DFT results

Crystal; Space group; System; Method; Seebeck coefficient at 300 K and an electron concentration of 10¹⁹ cm⁻³ (scattering rate proportional to the DOS) [μV/K]; Thermopower at 300 K for 10¹⁹ cm⁻³ hole doping with a scattering rate proportional to the density of states [μV/K]
ZnInGaS4; I-4; temperature: 300, doping: 19; scattering in proportion to the density of states in r2SCAN; -93; 432